Calculated properties

Within PBE+U, NaFeTi2O6 (space group P4mm, tetragonal) is found to have a volume of the unit cell (Z = 1) of 133.0 Å³.
Within DFT-PBEsol, FeCo3B2 (space group Fmm2, orthorhombic) is found to have a volume of the unit cell (24 atoms) of 203.3 Å³ and a volume per atom of 8.472 Å³.
Within DFT-PBEsol, BiTeF (space group P63mc, hexagonal) is found to have a unit cell volume of 160.5 Å³, a number of formula units Z of 2 and a volume per atom of 26.75 Å³.
Hf4SeS3Te4 (space group P3m1, trigonal) was studied in PBE+D3(BJ), where its unit cell volume (12 atoms) equals 306.3 Å³.
KGaO2 (space group P212121) was studied in DFT-PBEsol, where its unit cell volume equals 238.9 Å³ and its number of atoms in the cell equals 16.
Sr2Ti2As2OF2 (space group I4/mmm, tetragonal) was studied in DFT (r2SCAN), where its unit-cell volume (Z = 2) equals 318.3 Å³ and its volume per atom equals 17.68 Å³.
LuGaTe3 (space group Cmc21, orthorhombic) was studied in PET-MAD-S 1.6+D3(BJ) (machine-learned potential), where its volume of the unit cell equals 652.4 Å³ and its number of atoms in the cell equals 20.
SrAu2O4 (space group I41/a, tetragonal) was studied in DFT (r2SCAN), where its volume of the unit cell (Z = 4) equals 393.4 Å³ and its volume per atom equals 14.05 Å³.
MnPtO4 (space group Fdd2, orthorhombic) was studied in BEEF-vdW, where its volume of the unit cell (48 atoms) equals 498.2 Å³.
BaSrInRh3O8 (space group R3m, rhombohedral) was studied in PBE0-1/3, where its unit cell volume (hexagonal axes) equals 607.6 Å³ and its number of atoms in the cell equals 42.
Within r2SCAN+rVV10, KF (space group Fm-3m) is found to have a conventional cell volume (Z = 4) of 147.2 Å³.
CuGa2SiN4 (space group P-6m2) was studied in DFT-PBEsol, where its volume of the unit cell equals 82.33 Å³ and its number of atoms in the cell equals 8.